DFT results

Compound  Space group  System  Theory  Remark  Result  experiment
TlCuIO6  P312  -  HSE  -  calculated smallest direct gap 0.54 eV  -
Al₇Pd₄Y₃  C2/m  -  r²SCAN  -  absorption cross section per unit volume of a small sphere in water from 400 to 700 nm 21 μm²/μm³; absorption cross section per unit volume of a small sphere in water from 700 to 1350 nm 4.5 μm²/μm³  -
C₂₀H₁₃N₃S  P1̄  -  r2SCAN+rVV10  -  principal EFG component V_zz at the S site 17.7 ×10²¹ V/m²; EFG asymmetry (S) 0.88; S quadrupolar coupling constant C_Q (absolute value) 29.8 MHz; max. NQR freq. (S) 16.7 MHz  -
AgMoBrCl6  P1  -  r2SCAN+rVV10  -  E_form -0.81 eV per atom  -
monoclinic Ga2S3  Cc  +2.4% biaxial strain in the (001) plane  AM05  -  calculated direct band gap 1.822 eV  unstrained Ga2S3 (Cc): band gap 3.2 eV
Ca3AlP3  Pnma  Mg on Al's site, in the growth that favours it most  r2SCAN with HSE06 band edges  further charges may be stable  formation energy at the VBM for charge state +1 1.02 eV; formation energy at the VBM for charge state 0 0.72 eV; formation energy at the VBM for charge state -1 0.97 eV  -
SnS  Cmc2₁  -  HSE  -  calculated energy band gap 1.40 eV  SnS (α, herzenbergite): band gap 1.1 eV (bulk)
Sn₃Ni₂Ca₃  C2/m  -  r²SCAN  -  ⟨V_Bader⟩(Ca) 14.9 Å^3; ⟨V_Bader⟩(Ni) 19.4 Å^3; ⟨V_Bader⟩(Sn) 35.0 Å^3  -